Simulation summary

* Y<sub>2</sub>C on ZnO(10-10): DFT (r2SCAN) interfacial energy γ -7.78 J m⁻²